{"formula": "Ta3CrMo2", "sg": "P4/mmm", "xc": "DFT-PBEsol", "cell volume (Z = 1) [Å³]": 94.11}
{"formula": "RuPtMn2", "sg": "F-43m", "xc": "MACE-MPA-0 (machine-learned potential)", "remark": "not the ground state", "unit cell volume (Z = 4) [Å³]": 230.4}
{"formula": "Bi4Te3", "sg": "R-3m", "xc": "rev-vdW-DF2", "unit-cell volume (hexagonal axes) [Å³]": 1471, "number of formula units Z": 6}
{"formula": "Ca2Zn5Sn", "sg": "Cmcm", "xc": "DFT-r2SCAN", "unit cell volume (32 atoms) [Å³]": 653.4}
{"formula": "LaLiSi3", "sg": "I4mm", "xc": "DFT-PBE", "volume of the unit cell [Å³]": 190.2, "number of atoms in the cell": 10}
{"formula": "Mn3Co", "sg": "P4/mmm", "xc": "DFT-r2SCAN", "cell volume [Å³]": 52.32, "number of formula units Z": 1}
{"formula": "InGa2BSb4", "sg": "P3m1", "xc": "DFT (LDA)", "volume of the conventional unit cell [Å³]": 211.8, "number of formula units Z": 1}
{"formula": "Pb10Mg2Te3Se6S3", "sg": "I4/mmm", "xc": "PET-OMat-S (machine-learned potential)", "unit cell volume [Å³]": 1418, "number of atoms in the cell": 48, "volume per atom [Å³]": 29.54}
{"formula": "KBaI3", "sg": "R-3", "xc": "DFT-PBE", "conventional cell volume (hexagonal axes, 30 atoms) [Å³]": 1618}
{"formula": "CuAgC8N6", "sg": "Cm", "xc": "HSE06+D3", "unit cell volume (32 atoms) [Å³]": 491.8, "volume per atom [Å³]": 15.37}
{"formula": "SrTiO3", "sg": "Amm2", "xc": "PBE+rVV10L", "volume of the conventional unit cell [Å³]": 122.0, "number of formula units Z": 2}
{"formula": "HfAs", "sg": "R3m", "xc": "r²SCAN+rVV10", "unit cell volume (hexagonal axes) [Å³]": 235.1, "number of formula units Z": 6, "volume per atom [Å³]": 19.59}
{"formula": "Ra2AuTl", "sg": "Amm2", "xc": "DFT-r2SCAN", "unit cell volume [Å³]": 322.1, "number of atoms in the cell": 8, "volume per atom [Å³]": 40.26}
{"formula": "MoRuNiAl", "sg": "P4mm", "xc": "DFT-PBEsol", "cell volume V (4 atoms) [Å³]": 52.25}
{"formula": "wurtz-stannite Cu2HgSiS4", "xc": "DFT-HSE06", "volume of the conventional unit cell (Z = 2) [Å³]": 312.6}
{"formula": "BiPO5", "sg": "Cc", "xc": "r²SCAN+D3(BJ)-ATM", "volume of the conventional unit cell (28 atoms) [Å³]": 386.8}
{"formula": "Mg5HgS3Te3", "sg": "P3m1", "xc": "DFT-r2SCAN", "volume of the unit cell [Å³]": 341.0, "number of atoms in the cell": 12, "volume per atom [Å³]": 28.42}
{"formula": "B2 YRh", "sg": "Pm-3m", "xc": "DFT-PBEsol", "conventional cell volume (2 atoms) [Å³]": 38.70}
{"formula": "CrFe5Ir6", "sg": "Immm", "xc": "DFT-r2SCAN", "conventional cell volume (Z = 2) [Å³]": 321.6}
{"formula": "La2Rh4Zn5In", "sg": "Cmmm", "xc": "DFT-PBEsol", "cell volume V [Å³]": 425.3, "number of formula units Z": 2}
{"formula": "LiBa2TiN3", "sg": "P4/nmm", "xc": "DFT-r2SCAN", "unit cell volume [Å³]": 231.1, "number of formula units Z": 2, "volume per atom [Å³]": 16.51}
{"formula": "Sc6Ni16Si7", "sg": "Fm-3m", "xc": "DFT-PBE", "unit cell volume [Å³]": 1491, "number of atoms in the cell": 116, "volume per atom [Å³]": 12.85}
{"formula": "Mg2Pt2Ga", "sg": "Immm", "xc": "DFT-PBEsol", "cell volume V (Z = 2) [Å³]": 171.7, "volume per atom [Å³]": 17.17}
{"formula": "CdAl2O4", "sg": "P21/m", "xc": "DFT-PBEsol", "unit-cell volume (Z = 2) [Å³]": 145.6}